First-principles data

intermetallic CdAgPt₂In₂ in P4̄m2, #115 / BEEF-vdW / cell volume V (Z = 1) 136.7 Å³